Simulation summary

Task: estimate the HSE result for KLaMg7As6 [#146].
Answer: computed band gap 1.9 eV

Task: estimate the GGA-PBEsol result for TaNbMoC2 [#160] (in the TaVMoC2 lattice).
Answer: resistivity times mean free path, ρλ (along c) 7.215 10⁻¹⁶ Ω m²